[r2SCAN+rVV10] tetragonal AcPaS₄ (P4/mmm): per-axis rms displacement of Ac atoms from equilibrium at 298 K = 0.091 Å, per-axis rms displacement of Pa atoms from equilibrium at 298 K = 0.082 Å, per-axis rms displacement of S atoms from equilibrium at 298 K = 0.098 Å
[DFT (r2SCAN)] Na2Al(OH)4Cl (P4/nmm): per-axis rms displacement of Na atoms from equilibrium at 298 K = 0.136 Å, per-axis rms displacement of Al atoms from equilibrium at 298 K = 0.102 Å, per-axis rms displacement of O atoms from equilibrium at 298 K = 0.123 Å, per-axis rms displacement of H atoms from equilibrium at 298 K = 0.187 Å, per-axis rms displacement of Cl atoms from equilibrium at 298 K = 0.132 Å
[DFT (r2SCAN)] triclinic barium divanadate (Ba₂V₂O₇) (P1̄): per-axis rms displacement of Ba atoms from equilibrium at 298 K = 0.106 Å, per-axis rms displacement of V atoms from equilibrium at 298 K = 0.092 Å, per-axis rms displacement of O atoms from equilibrium at 298 K = 0.121 Å
[DFT (r2SCAN)] Gd2MoO3(SeO3)3 (P-1): per-axis rms displacement of Gd atoms from equilibrium at 298 K = 0.073 Å, per-axis rms displacement of Mo atoms from equilibrium at 298 K = 0.072 Å, per-axis rms displacement of Se atoms from equilibrium at 298 K = 0.075 Å, per-axis rms displacement of O atoms from equilibrium at 298 K = 0.096 Å
[DFT (r2SCAN)] cubic Ce₂Ac₂O₇ (Fd3̄m): per-axis rms displacement of Ce atoms from equilibrium at 298 K = 0.063 Å, per-axis rms displacement of Ac atoms from equilibrium at 298 K = 0.074 Å, per-axis rms displacement of O atoms from equilibrium at 298 K = 0.092 Å
[DFT (r2SCAN)] cubic MgTiIrGa (F4̄3m): per-axis rms displacement of Mg atoms from equilibrium at 298 K = 0.089 Å, per-axis rms displacement of Ti atoms from equilibrium at 298 K = 0.076 Å, per-axis rms displacement of Ir atoms from equilibrium at 298 K = 0.084 Å, per-axis rms displacement of Ga atoms from equilibrium at 298 K = 0.105 Å
[r2SCAN+U] tetragonal Co₂FeF₆ (P4₂/mnm): per-axis rms displacement of Co atoms from equilibrium at 298 K = 0.081 Å, per-axis rms displacement of Fe atoms from equilibrium at 298 K = 0.082 Å, per-axis rms displacement of F atoms from equilibrium at 298 K = 0.109 Å
[r2SCAN+rVV10] monoclinic Mn₂VS₆ (C2/m): per-axis rms displacement of Mn atoms from equilibrium at 298 K = 0.087 Å, per-axis rms displacement of V atoms from equilibrium at 298 K = 0.117 Å, per-axis rms displacement of S atoms from equilibrium at 298 K = 0.092 Å